Computed values

## Y3MnPt12 (space group P4/mmm)
r2SCAN results
magnetic moment per atom: 0.00 Bohr magnetons per atom

## SiAsS (space group P-1)
vdW-DF3-opt2 results
magnetic moment per atom: 0.00 Bohr magnetons per atom

## CaHg8 (space group I4/mmm)
r2SCAN results
magnetic moment per atom: 0.00 Bohr magnetons per atom

## CoMnO4 (space group C2/c)
r²SCAN+U results
magnetic moment per atom: 0.00 Bohr magnetons per atom

## Zr4PS5 (space group C2/m)
r2SCAN results
magnetic moment per atom: 0.00 Bohr magnetons per atom

## Nb2MnNi9 (space group P4/mmm)
r2SCAN results
magnetic moment per atom: 0.00 Bohr magnetons per atom

## MoMn3Pd12 (space group P4/mmm), at 1.5 GPa
r2SCAN results
magnetic moment per atom: 0.91 Bohr magnetons per atom

## Tl2InPuCl8 (space group P2/m)
r²SCAN+rVV10 results
magnetic moment per atom: 0.42 Bohr magnetons per atom

## ScAlO3 (space group R-3)
LDA results
magnetic moment per atom: 0.00 Bohr magnetons per atom

## CaY4Mg5 (space group P4/mmm)
r2SCAN results
magnetic moment per atom: 0.03 Bohr magnetons per atom

## La4V5Si4O22 (space group P-1)
r²SCAN+U results
magnetic moment per atom: 0.26 Bohr magnetons per atom

## Mn3Al5 (space group I4/mmm)
r2SCAN results
magnetic moment per atom: 0.35 Bohr magnetons per atom

## MgLu2RhO6 (space group R-3)
PBEsol+SOC results
magnetic moment per atom: 0.07 Bohr magnetons per atom

## Ca2EuSbBr3 (space group P4/mmm)
r²SCAN+rVV10 results
magnetic moment per atom: 0.00 Bohr magnetons per atom

## PuBrCl2 (space group Cc)
r²SCAN+rVV10 results
magnetic moment per atom: 1.25 Bohr magnetons per atom

## CuCrTeO6 (space group P42nm)
r2SCAN results
magnetic moment per atom: 0.11 Bohr magnetons per atom

## ZrNiCu2 (space group C2/m)
r2SCAN results
magnetic moment per atom: 0.00 Bohr magnetons per atom

## Cs2CaMn2Te4 (space group C2/m), +2.4% biaxial strain in the (010) plane, other dimensions held
HSE06 results
magnetic moment per atom: 0.00 Bohr magnetons per atom

## Sr2InTcO6 (space group P21/c)
r2SCAN results
magnetic moment per atom: 0.20 Bohr magnetons per atom

## Na2TlMnCl6 (space group R3)
r²SCAN+U+rVV10 results
magnetic moment per atom: 0.00 Bohr magnetons per atom

## MnCoPtGa (space group F-43m)
r2SCAN results
magnetic moment per atom: 1.28 Bohr magnetons per atom

## Co4Ni4Ir (space group C2/m)
r2SCAN results
magnetic moment per atom: 1.24 Bohr magnetons per atom

## Pb2USe4 (space group Pbam)
r²SCAN+rVV10 results
magnetic moment per atom: 0.29 Bohr magnetons per atom

## ordered Sn0.5Ge0.5Te0.5Se0.5 (space group R3m)
r2SCAN results
magnetic moment per atom: 0.00 Bohr magnetons per atom